Calculated properties

Mn5Ti4O18 (P-1) | PBEsol+U | electronic permittivity: 8.08 | lowest optical vibration at Γ: 108 cm⁻¹ | highest vibration at Γ, with the longitudinal shift: 781 cm⁻¹ | static birefringence: 2.12 | lowest polar vibration: 132 cm⁻¹